DFT results

When rhombohedral Zn3Al2S5Se in R3, #146 (-0.5% biaxial strain parallel to (0001)) is calculated with r²SCAN, the static dielectric constant is 8.1. We ran r²SCAN on monoclinic Au6Zn5Al intermetallic in C2/m, #12 and found that its shear modulus is 24.3 GPa, its Young's modulus is 68.7 GPa, its Poisson ratio is 0.42, its density is 13.6 g/cm³, its hydrostatic bulk modulus is 135 GPa and its universal anisotropy index is 5.8.